Computed values

CaO (Cmcm) was studied in r2SCAN shifted to the HSE06 gap, where its direct absorption onset at α = 1 μm⁻¹ equals 5.12 eV, its calculated blueshift of the absorption onset from the bandgap equals 0.21 eV, its direct absorption onset at α = 10 μm⁻¹ equals 5.61 eV, its direct contribution to the absorption coefficient at 589 nm equals 0.00 per μm and its η_max of an ideal 0.5 μm thick solar cell (direct transitions only) equals 0.0 %.

La2O2(SO4) (C2/c, #15) was studied in r2SCAN shifted to the HSE06 gap, where its direct absorption onset at α = 1 μm⁻¹ equals 7.01 eV, its calculated blueshift of the absorption onset from the bandgap equals 0.22 eV, its direct absorption onset at α = 10 μm⁻¹ equals 7.11 eV, its direct contribution to the absorption coefficient at 589 nm equals 0.00 per μm and its η_max of an ideal 0.5 μm thick solar cell (direct transitions only) equals 0.0 %.

CaInF5 (C2/c) was studied in r2SCAN shifted to the HSE06 gap, where its direct absorption onset at α = 1 μm⁻¹ equals 7.73 eV, its calculated blueshift of the absorption onset from the bandgap equals 0.36 eV, its direct absorption onset at α = 10 μm⁻¹ equals 8.32 eV, its direct contribution to the absorption coefficient at 589 nm equals 0.00 per μm and its η_max of an ideal 0.5 μm thick solar cell (direct transitions only) equals 0.0 %.

Within r2SCAN+rVV10 shifted to the HSE06 gap, C7H4CoO2S (C2/c) is found to have a direct absorption onset at α = 1 μm⁻¹ of 3.12 eV, a calculated blueshift of the absorption onset from the bandgap of 0.01 eV, a direct absorption onset at α = 10 μm⁻¹ of 3.31 eV, a direct contribution to the absorption coefficient at 589 nm of 0.00 per μm and a η_max of an ideal 0.5 μm thick solar cell (direct transitions only) of 3.2 %.